Calculated properties

When ordered Mg<sub>0.75</sub>Cd<sub>0.25</sub>Se in P-43m is calculated with DFT (r2SCAN), the band edge's slope at 300 K (valence edge at a fixed lattice) is 0.42 meV/K, the band edge's zero point shift (valence edge at a fixed lattice) is 83 meV and the band edge's shift at 300 K (valence edge at a fixed lattice) is 174 meV.